Within BEEF-vdW, Fe2 Pb1 Sn1 (No. 44) is found to have a unit cell volume of 475.3 Å³ and a number of formula units Z of 6.